DFT results

r²SCAN+rVV10 run on P42/n Nb3Si(100) on P63/mmc Na3Sb(10-11) (remark: this method failed a lab check: work of separation) finished: work of separation = 1.34 J/m^2
r2SCAN run on Y2In (P63/mmc) finished: wavelength of the dip in R(λ) = 420 nm, reflectance at the dip minimum = 39 %
r²SCAN, of the electrons alone, at long wavelengths run on wurtzite-stannite Cu2MgSiS4 finished: birefringence Δn = 0.081, real part of the refractive index = 2.454
r2SCAN run on YFe2GaC (Cmcm) finished: magnetic moment per atom = 0.0 μB/atom